When the cadmium zinc telluride CdZn2Te3 [Cc] is calculated with hybrid DFT (HSE06), the Nv*K* for holes (HSE06) is 1.7, the smallest principal hole effective mass (HSE06) is 0.47 m₀, the HSE06 hole effective mass along the heaviest direction is 0.51 m₀, the min[E_VB1(k) − E_VB2(k)] for the top two valence bands near the VBM (HSE06) is 0.01 eV, the assured Nv*K* for holes (HSE06) is 1.7 and the assured hole DOS mass mdh calculated with the HSE06 hybrid functional is 0.69 m₀.
When CdSnSbP [Cc] is calculated with hybrid DFT (HSE06), the Nv*K* for holes (HSE06) is 0.9, the smallest principal hole effective mass (HSE06) is 0.13 m₀, the HSE06 hole effective mass along the heaviest direction is 0.56 m₀, the min[E_VB1(k) − E_VB2(k)] for the top two valence bands near the VBM (HSE06) is 0.09 eV, the assured Nv*K* for holes (HSE06) is 0.9 and the assured hole DOS mass mdh calculated with the HSE06 hybrid functional is 0.24 m₀.